Simulation summary

Compound	Symmetry	Functional	Result	observed
O9PuRb2Si3	P6_3/m	r²SCAN+U	energy above the hull (EAH) 0.0 meV/atom; theoretical density 4.50 g/cc	-
CsBaNbSe4	P21/m	r²SCAN+rVV10	energy above the hull (EAH) 0.0 meV/atom; atomisation energy per atom 4.49 eV/atom; theoretical density 4.62 g/cc	-
Cd2Cl9K3Mg	P-3m1	r²SCAN+rVV10	energy above the hull (EAH) 54 meV/atom; atomisation energy per atom 3.19 eV/atom; theoretical density 2.89 g/cc	-
CuF9Tl3Zn2	C2/m	r²SCAN+U	energy above the hull (EAH) 9 meV/atom; theoretical density 7.71 g/cc; SOC-corrected formation energy -2.171 eV/atom	-
IrPS	P2_1/c	DFT-r2SCAN	energy above the hull (EAH) 41 meV/atom; atomisation energy per atom 5.33 eV/atom; theoretical density 9.03 g/cc; SOC-corrected formation energy -0.835 eV/atom	IrPS (pyrite type): density 9.4 g/cm³ (298 K, X-ray density)
KLiTe3Ti	P2_1/m	r²SCAN+rVV10	energy above the hull (EAH) 27 meV/atom; atomisation energy per atom 3.51 eV/atom; theoretical density 4.57 g/cc; SOC-corrected formation energy -1.014 eV/atom	-
C15H15NO8	P-1	r²SCAN+rVV10	energy above the hull (EAH) 325 meV/atom; atomisation energy per atom 4.90 eV/atom; theoretical density 1.54 g/cc	-
Cl2O3SiSr2	I4/m	DFT-r2SCAN	energy above the hull (EAH) 0.0 meV/atom; atomisation energy per atom 5.55 eV/atom; theoretical density 3.58 g/cc	-